1. Y4Sb3 [I-43d]: a learned potential, quasi-harmonic to first order, on a structure that the potential relaxed and DFT didn't orientationally averaged coefficient of linear thermal expansion α at 300 K from a machine-learned interatomic potential 11.2 ppm/°C, mean αL (ML potential, 300–1000 K) 11.5 ppm/°C, average Grüneisen parameter at 300 K from a machine-learning potential 1.68, thermal pressure coefficient at 300 K from a machine-learning potential 2.50 MPa/K, linear thermal expansion coefficient along the a axis at 300 K from a machine-learning potential 11.2 ppm/°C, αb (300 K, MLIP) 11.2 ppm/°C
2. BeCuP [P4/nmm], non-spin-polarized: r²SCAN E_form -0.22 eV atom⁻¹
3. BiBaCs [P63/mmc], temperature: 300: Boltzmann equation in PET-MAD, on a structure that the potential relaxed and DFT didn't coherence fraction κC/κL at 300 K (MLIP, BTE) 6 %, proportion of heat-carrying phonon scattering due to 4-phonon interactions at 300 K (Peierls-Boltzmann equation, machine-learning force field) 14 %, phonon mean free path at 50% cumulative lattice thermal conductivity at 300 K (BTE, machine-learning potential) 12.3 nm
4. Li3MoCl6 [R3m]: r2SCAN+D4 ρ_calc 2.75 g cm⁻³, signed distance to the hull of all other phases (positive above) 49 meV per atom
5. MoPd3 [I4/mmm], on the lattice of NbPd3: GGA-PBEsol mean distance to the closest neighbouring atom 2.742 Å, average Mo-site bond length (12 nearest neighbors) 2.767 Å
6. Tl5OBr3 [I4/mcm]: r2SCAN+rVV10 E_form -0.79 eV atom⁻¹
7. Au3Ba [P6/mmm], element: Au: r²SCAN average screening-induced shift of the gold 4f7/2 level 0.15 eV
8. CsBaPS4 [Pnma]: r2SCAN+rVV10 ρ_calc 3.59 g cm⁻³, signed distance to the hull of all other phases (positive above) -41 meV per atom, cohesive energy per atom 4.15 eV atom⁻¹